First-principles data

| compound | space group | case | theory | remark | result | experimental value |
|---|---|---|---|---|---|---|
| geikielite (magnesium titanate) | - | F<sub>O</sub> defect | r2SCAN with HSE06 band edges | further charges may be stable | number of unpaired electrons (q = +1) 0.00; number of unpaired electrons (q = 0) 1 | - |
| Al<sub>2</sub>Fe<sub>3</sub>Cr | Cmmm | - | r2SCAN meta-GGA | - | Cr 3d contribution to N(E<sub>F</sub>) in states per eV per Cr atom 0.54; Fe 3d contribution to N(E<sub>F</sub>) in states per eV per Fe atom 0.87; Al 3p contribution to N(E<sub>F</sub>) in states per eV per Al atom 0.16 | - |
| Cr<sub>2</sub>CuSrO<sub>8</sub> | P-1 | - | r2SCAN meta-GGA | - | site-projected magnetic moment of Cu 0.67 μB | - |
| (001) Ru<sub>2</sub>SrP<sub>2</sub> surface | I4/mmm | outermost layer half a layer of Sr, subsurface P | r2SCAN meta-GGA | - | vacuum work function 1.63 eV | - |
| Zr<sub>2</sub>HfN | Cmmm | - | mBEEF | - | density of electronic states g(E) within roughly 0.2 eV on either side of the Fermi level 0.471 states/eV per atom; mean carrier speed at the Fermi energy 4.154 10⁵ m/s | - |
| AgGa5Al4 | C2/m | - | r2SCAN meta-GGA | - | average QTAIM charge of Ag -1.01 e; average QTAIM charge of Ga -0.42 e; average QTAIM charge of Al 0.78 e | - |
| In<sub>3</sub>AgCa<sub>3</sub>Si<sub>2</sub> | P-62m | - | r2SCAN meta-GGA | - | wavelength of the dip in reflectivity 690 nm; minimum reflectance of the dip 52 % | - |
| CoSeO4·5H2O | P-1 | - | r2SCAN+U+rVV10 | - | elastic stiffness constant C<sub>45</sub> -1.5 GPa; elastic stiffness constant C<sub>46</sub> -3.2 GPa; elastic stiffness constant C<sub>56</sub> 0.3 GPa | - |
| Al<sub>2</sub>SiO<sub>5</sub> | C2/m | - | r2SCAN meta-GGA | - | formation enthalpy -3.02 eV atom⁻¹ | Al2SiO5 (sillimanite, Pnma): formation enthalpy -623.7 kcal/mol (298 K) |
| CmHTe | P-6m2 | - | r2SCAN meta-GGA | - | E(VB) − E(VB−1) in the spin channel of the valence-band maximum 0.26 eV | - |
| In<sub>2</sub>Ca<sub>3</sub>Cl<sub>8</sub> | C2/m | - | r2SCAN+rVV10 shifted to the HSE06 gap | - | RI (long-wavelength limit) 1.78; optical permittivity ε<sub>opt</sub> 3.15; index of refraction n for 589 nm light 1.82; long-wavelength birefringence 0.013; Δn at 589 nm 0.014; Abbe value 23 | - |
| AlLa<sub>3</sub>O<sub>6</sub> | Cmc2<sub>1</sub> | - | r2SCAN meta-GGA | - | elastic stiffness constant C<sub>44</sub> 51.4 GPa; elastic stiffness constant C<sub>55</sub> 45.0 GPa; elastic stiffness constant C<sub>66</sub> 35.0 GPa | - |
| CdB<sub>2</sub>O<sub>4</sub> (cadmium metaborate) | I4/m | -3.6% uniaxial deformation along [001], cell otherwise fixed | G0W0+BSE | - | ground-state direct-exciton binding energy 0.720 eV; refractive index n at 589 nm with electron-hole interaction 1.792 | - |
| TmRbP<sub>4</sub>O<sub>12</sub> | P2<sub>1</sub>/c | Cl<sub>O</sub> defect, Wyckoff position 4e at (0.16, 0.71, 0.1) | r2SCAN with HSE06 band edges | - | zero-phonon line for hole capture in charge state -1 4.05 eV; d<sub>FC</sub> (hole capture, initial charge state -1) 1.69 eV; mean phonon energy of the q → q + 1 hole-capture transition with q = -1 59 meV; classical barrier ΔE<sub>b</sub> for non-radiative hole capture in the -1 charge state 0.83 eV; emission peak energy for radiative hole capture in charge state -1 2.37 eV; photoluminescence linewidth at 300 K for recombination of a valence-band hole with the defect in charge state -1 0.82 eV | - |
| Fe10OF19 | Amm2 | - | r2SCAN+U | - | formation energy relative to the convex hull 10 meV atom⁻¹; crystallographic density D<sub>x</sub> 4.29 g/cm³ | - |
| CsDy(C2O4)(SO4)·H2O | P21/c | - | r2SCAN+rVV10 | - | shortest H–O bond length 0.98 Å; shortest C–O bond length 1.25 Å; shortest S–O bond length 1.46 Å; shortest Dy–O bond length 2.26 Å; shortest Cs–O bond length 2.98 Å | - |